## CdC2O4 [P21/c]
an optimally tuned hybrid (PBE-based, with a spin-orbit correction) results
computed difference between the minimum direct gap and the fundamental gap with the optimally tuned hybrid functional: 0.08 eV